According to HSE, the C_{O} defect in NbO glass (atomic ratio Nb:O = 28.6:71.4) (mean value for the sites sampled) (remark: this method missed its lab check; a learned potential made the glass) has a vertical transition level (-2 → -1) relative to the valence band maximum of 1.60 eV and an E_CBM − ε_vert(-2→-1) of 2.71 eV.